Crystal  Space group  Case  Method  Strain energy [meV atom⁻¹]  Mean in-plane stress (negative in compression) [GPa]
ε1-Cu3Ge  Pmmn  +1% biaxial strain in the (010) plane  PET-OMAD-S (machine-learned potential)  1.257  1.616